Calculated properties

DFT-r2SCAN gives potassium vanadium oxide (K3VO4) (space group Pmn21) a mass density of 2.66 g/cc, an energy relative to competing phases of 16 meV/atom and an atomisation energy per atom of 4.68 eV per atom.